r²SCAN predicts that Ti3GaC2 MAX phase has a cell volume V (Z = 2) of 149.8 Å³.
LDA predicts that NaZnAsO4 (I-4) has a cell volume V of 200.4 Å³ and a number of atoms in the cell of 14.
PBE+U gives Cu4V2O7 (C222_1) a conventional cell volume (Z = 4) of 737.4 Å³.
r²SCAN gives Ba2GaGeN (P21/m) a conventional cell volume (10 atoms) of 270.5 Å³.
r2SCAN+rVV10 gives Y3O2 (R-3m) a conventional cell volume (hexagonal axes, 15 atoms) of 266.7 Å³.
r²SCAN predicts that Cu has a conventional cell volume (4 atoms) of 46.25 Å³.
SevenNet-0 (machine-learned potential) predicts that Hg2CdTe3 (I4/mmm) has a unit cell volume of 350.7 Å³ and a number of atoms in the cell of 12.
r²SCAN gives Cu2WO6 (Pbcn) a volume of the unit cell of 361.8 Å³, a number of atoms in the cell of 36 and a volume per atom of 10.05 Å³.
MS2 predicts that Na4H3I (Pm-3m) has a unit cell volume (Z = 1) of 178.4 Å³.
HSE predicts that AgSeCN (R3m) has a volume of the conventional unit cell (hexagonal axes) of 316.6 Å³ and a number of atoms in the cell of 12.
r²SCAN gives CuZn3 (Cmcm) a volume of the unit cell of 210.6 Å³, a number of atoms in the cell of 16 and a volume per atom of 13.16 Å³.
GGA-PBEsol predicts that wurtzite InAs (P6_3mc) has a cell volume V of 112.9 Å³ and a number of formula units Z of 2.
PBE+D3(BJ) predicts that BiSb3Se4Te2 (R3m) has a unit-cell volume (hexagonal axes) of 851.1 Å³ and a number of atoms in the cell of 30.
GGA-PBE predicts that AlIn3 (Pm-3m) has a unit cell volume of 99.41 Å³ and a number of formula units Z of 1.
SevenNet-0 (machine-learned potential) predicts that Sn2GeSiO8 (Pm) has a cell volume of 128.3 Å³ and a number of atoms in the cell of 12.
r²SCAN predicts that CaSeO4 (Pmn21) has a volume of the conventional unit cell of 170.3 Å³ and a number of formula units Z of 2.
r²SCAN gives Ca2CdZnSe4 (Fmm2) a unit cell volume (32 atoms) of 968.3 Å³.
GGA-PBEsol predicts that Pb2HfTiO6 (P4/mmm) has a unit cell volume of 128.8 Å³ and a number of formula units Z of 1.
r2SCAN+SOC gives Hf4ZrN4 (I4/m) a conventional cell volume (Z = 2) of 233.3 Å³.
r2SCAN+rVV10 gives AgSb2TeSe3 (R-3m) a conventional cell volume (hexagonal axes, 42 atoms) of 1200 Å³ and a volume per atom of 28.58 Å³.
r2SCAN+rVV10 gives Sr2Ge (Fm-3m) a unit cell volume of 441.1 Å³, a number of formula units Z of 4 and a volume per atom of 36.76 Å³.
r²SCAN predicts that MoRh2Ga (I4/mmm) has a cell volume V (8 atoms) of 113.8 Å³.
r²SCAN predicts that ScHf4NbSi4 (P4/m) has a conventional cell volume (10 atoms) of 177.1 Å³.
vdW-DF2 predicts that Sc4C2SbTe (P-6m2) has a conventional cell volume of 154.8 Å³ and a number of atoms in the cell of 8.
LDA gives PS2 (C2/m) (remark: doubtful: it relaxed to a cell whose proportions differ from the given one's by over 8%) a volume of the conventional unit cell (12 atoms) of 238.7 Å³.
PET-OMat-S (machine-learned potential) gives beta-Nb2C (P-31m) a unit cell volume (9 atoms) of 128.4 Å³ and a volume per atom of 14.27 Å³.
r2SCAN+rVV10 gives RbYMnTe3 (Cmcm) a unit cell volume of 822.2 Å³, a number of formula units Z of 4 and a volume per atom of 34.26 Å³.
r2SCAN+rVV10 gives Ga2SiTe5 (P2_1) a unit cell volume (16 atoms) of 503.0 Å³.
PET-OMat-S (machine-learned potential) predicts that ZrIn3 (I4/mmm) has a unit-cell volume (Z = 4) of 367.7 Å³.
GGA-PBEsol predicts that LiTiRhPb (F-43m) has a unit cell volume (Z = 4) of 252.1 Å³ and a volume per atom of 15.76 Å³.
r²SCAN gives cubic BaTiO3 (Pm-3m) a volume of the conventional unit cell (5 atoms) of 63.70 Å³ and a volume per atom of 12.74 Å³.
r²SCAN predicts that Ti2FeGa3 (P6_3/mmc) has a unit cell volume (Z = 2) of 175.4 Å³.